SiC4N4H10 (C2/c) by r2SCAN => unit-cell volume (Z = 4) 595.8 Å³
Mn3RuSb4 (manganese ruthenium antimonide) (P-3m1) by r2SCAN+rVV10 => unit-cell volume (8 atoms) 166.0 Å³
Hg3ZnSe4 (R3m) by PBEsol => unit-cell volume (hexagonal axes, 24 atoms) 651.7 Å³
Bi2Hf4N3 (bismuth hafnium nitride) (P-3m1) by r2SCAN => unit-cell volume (9 atoms) 154.3 Å³
cubic Ag2O by LDA => unit-cell volume (Z = 2) 99.69 Å³
Sr2Ni2Ru2Si3Ge (C2) by HSE12s+SOC => unit-cell volume 349.3 Å³, number of atoms in the cell 20
RbTiF4 (rubidium titanium fluoride) (Cmcm) by r2SCAN+U => unit-cell volume 408.7 Å³, number of atoms in the cell 24, volume per atom 17.03 Å³
Sc2MgS4 (scandium magnesium sulfide) (R3m) by HSE06 => unit-cell volume (hexagonal axes) 476.0 Å³, number of formula units Z 3
Ta3Mo3Al2C4 (P3m1) by PBEsol => unit-cell volume 151.3 Å³, number of formula units Z 1
Mg3Mn2Ti5N10 (magnesium manganese titanium nitride) (P21/m) by r2SCAN => unit-cell volume (Z = 2) 382.8 Å³
Mn2P (manganese phosphide) (P63/mmc) by HISS => unit-cell volume (Z = 2) 64.66 Å³
CuGeAsTe (R3m) by r2SCAN+D3(BJ)-ATM => unit-cell volume (hexagonal axes, 12 atoms) 290.6 Å³
InGa2Al3As2P4 (P1) by PET-MAD-S 1.6 (machine-learned potential) => unit-cell volume (12 atoms) 263.9 Å³, volume per atom 21.99 Å³
La2Au2SnGe (lanthanum gold tin germanide) (P3m1) by r2SCAN => unit-cell volume 151.7 Å³, number of formula units Z 1
CdCuS2 (cadmium copper sulfide) (P3m1) by MACE-MPA-0 (machine-learned potential) => unit-cell volume 86.80 Å³, number of formula units Z 1
Ti2NbGa (Fm-3m) by r2SCAN => unit-cell volume (Z = 4) 261.1 Å³, volume per atom 16.32 Å³
LuYB8 (Pmc21) by PBEsol => unit-cell volume (Z = 2) 195.5 Å³
Rb4AuHCl2 (P2/m) by PBEsol+D3 => unit-cell volume (Z = 1) 275.3 Å³, volume per atom 34.41 Å³
VNi intermetallic (P4/mmm) by MS2 => unit-cell volume 23.15 Å³, number of formula units Z 1
Ag2Pd3Zn intermetallic (P4/mmm) by AM05 => unit-cell volume (6 atoms) 89.49 Å³
La4Ni14Br (lanthanum nickel bromide) (Cmmm) by r2SCAN => unit-cell volume (Z = 2) 649.4 Å³, volume per atom 17.09 Å³
Y3Ni4Sn13 (Pm-3n) by r2SCAN+U => unit-cell volume 874.8 Å³, number of atoms in the cell 40
LiCl (F-43m) by rev-vdW-DF2 => unit-cell volume (Z = 4) 164.7 Å³
InGaSe3 (indium gallium selenide) (R3c) by SevenNet-0 (machine-learned potential) => unit-cell volume (hexagonal axes) 767.4 Å³, number of atoms in the cell 30, volume per atom 25.58 Å³